Within PET-OMAD-S (machine-learned potential), VW4 [#166] is found to have a Voigt–Reuss–Hill shear modulus of 106.6 GPa, a Young's modulus E in the Hill approximation of 282.7 GPa, an elastic modulus C11 of 414.0 GPa, an elastic modulus C12 of 201.3 GPa, an elastic modulus C13 of 199.4 GPa and an elastic modulus C33 of 413.1 GPa.
The (111) surface of Heusler Pd2MnGe [Fm-3m] (ending in Mn over Pd) was studied in DFT-r2SCAN, where its E_vac − EF equals 3.66 eV.